Calculated properties

With r2SCAN0, we obtain for BaGa2Si2O8 [C2/c] a unit cell volume of 1517 Å³ and a number of atoms in the cell of 104. Calculations on CsCuF4 [P4/mmm] with PBEsol yield a unit cell volume of 93.68 Å³ and a number of atoms in the cell of 6. Calculations on CeCrGe3 [P63/mmc] with r²SCAN yield a unit cell volume of 192.5 Å³ and a number of atoms in the cell of 10. With r²SCAN, we obtain for CsYHfO4 [P-1] a unit cell volume (Z = 2) of 272.4 Å³. Calculations on Co3Pb [Cmcm] with PBEsol yield a unit cell volume of 215.2 Å³ and a number of atoms in the cell of 16. With r²SCAN, we obtain for YUO4 [Fddd] a unit cell volume of 618.2 Å³, a number of formula units Z of 8 and a volume per atom of 12.88 Å³. With GFN1-xTB (tight binding), we obtain for Ti3RuCN3 [P4mm] a unit cell volume of 73.00 Å³ and a number of atoms in the cell of 8. With r²SCAN, we obtain for VSnPtTe6 [Cm] a unit cell volume (Z = 2) of 518.7 Å³. With PBEsol, we obtain for La8Sn5Pb [I-4] a unit cell volume of 908.0 Å³, a number of atoms in the cell of 28 and a volume per atom of 32.43 Å³. With HSE06, we obtain for Rb2ICl [Amm2] a unit cell volume (24 atoms) of 1060 Å³ and a volume per atom of 44.15 Å³. Calculations on BaNi2F6 [Fm-3m] with r²SCAN yield a unit cell volume of 506.2 Å³, a number of formula units Z of 4 and a volume per atom of 14.06 Å³. With MACE-MPA-0 (machine-learned potential), we obtain for InIO3 [P63] a unit cell volume (10 atoms) of 153.9 Å³ and a volume per atom of 15.39 Å³.